Computed values

compound & symmetry & functional & minimum first-shell distance around Ge [Å] & maximum distance from Ge to its first-shell neighbors [Å] \\
\hline
monoclinic Ge3 Si4 Sn1 & No. 8 & PBEsol & 2.365 & 2.597 \\